Calculated properties

r²SCAN run on Tm2Te4O11 (C2/c, No. 15) finished: effective mass of holes at 3° to the c-axis = 1.1 m₀, hole effective mass along b = 6.8 m₀, valence-band hole effective mass at an angle of 3° to the reciprocal axis a* = 7.0 m₀
r2SCAN+rVV10 with HSE06 band edges run on orthorhombic RuP2(010)/SiO2(101) [P41212] junction finished: valence band offset (RuP2 relative to SiO2) = 3.95 eV, conduction band offset (RuP2 relative to SiO2) = -2.56 eV